| compound | space group | method | remark | result |
|---|---|---|---|---|
| MnVSn2Se8 | P-1, #2 | r²SCAN+rVV10 | not the ground state | unit cell volume 282.0 Å³; number of formula units Z 1; volume per atom 23.50 Å³ |
| Pb2ZnSSe2 | Imm2, #44 | DFT (r2SCAN) | - | unit cell volume 298.7 Å³; number of formula units Z 2 |
| ZrSn2O6 | P-31m, #162 | rigid-ion Morse (force field) | - | unit cell volume 108.7 Å³; number of formula units Z 1 |
| CuGaO3 | P2_1/m, #11 | DFT (r2SCAN) | - | unit cell volume (10 atoms) 114.0 Å³ |